Computed values

GaNi2Tb6 (Immm, #71) / r2SCAN / product of resistivity and electron mean free path along the least favourable axis 42.9 ×10⁻¹⁶ Ω m²
Ir2TiScLa (I-4m2, #119) / r2SCAN / product of resistivity and electron mean free path along the least favourable axis 27.6 ×10⁻¹⁶ Ω m²
ZnRh5W4 (P4/mmm, #123) / r2SCAN / product of resistivity and electron mean free path along the least favourable axis 14.8 ×10⁻¹⁶ Ω m²
RhZnTeO6 (P-31c, #163) / r2SCAN / product of resistivity and electron mean free path along the least favourable axis 54.8 ×10⁻¹⁶ Ω m² / spin polarisation of the current -100 %
Ti4InC2As (P-6m2) / r2SCAN / product of resistivity and electron mean free path along the least favourable axis 30.9 ×10⁻¹⁶ Ω m²
Ba3Au3In8 (C2/m) / r2SCAN / product of resistivity and electron mean free path along the least favourable axis 40.5 ×10⁻¹⁶ Ω m²
RhBa6Se2Br3 (C2/m, #12) / r2SCAN+rVV10 / product of resistivity and electron mean free path along the least favourable axis 118 ×10⁻¹⁶ Ω m² / spin polarisation of the current 55 %
Co5Fe (C2/m, #12) / r2SCAN / product of resistivity and electron mean free path along the least favourable axis 8.20 ×10⁻¹⁶ Ω m² / spin polarisation of the current 58 %
PtHfMg (Pnma, #62) / r2SCAN / product of resistivity and electron mean free path along the least favourable axis 24.7 ×10⁻¹⁶ Ω m²
Sc6ZrIn (P4/mmm) / r2SCAN / product of resistivity and electron mean free path along the least favourable axis 34.3 ×10⁻¹⁶ Ω m²
Ca3Ta3NbN8 (R-3m) / r2SCAN / product of resistivity and electron mean free path along the least favourable axis 28.2 ×10⁻¹⁶ Ω m²
Bi3AgPd4Ba2 (P-4m2, #115) / r2SCAN+rVV10 / product of resistivity and electron mean free path along the least favourable axis 42.8 ×10⁻¹⁶ Ω m²
PdTi2HfN (P4/mmm, #123) / r2SCAN / product of resistivity and electron mean free path along the least favourable axis 19.6 ×10⁻¹⁶ Ω m²
AlAu8Cu2 (C2/m, #12) / r2SCAN / product of resistivity and electron mean free path along the least favourable axis 11.6 ×10⁻¹⁶ Ω m²
RuTiGe (Ima2, #46) / r2SCAN / product of resistivity and electron mean free path along the least favourable axis 85.7 ×10⁻¹⁶ Ω m²
PtLa2Sr (R-3m, #166) / r2SCAN / product of resistivity and electron mean free path along the least favourable axis 28.5 ×10⁻¹⁶ Ω m² / spin polarisation of the current 0.0 %